First-principles data

According to rev-vdW-DF2, ZrPoTe in P6_3mc has a reflectivity at 589 nm of 31.83 %, a n(589 nm) of 2.760, an extinction coefficient at 589 nm of 1.434, a n(193 nm) of 1.678 and an extinction coefficient at 193 nm of 1.709.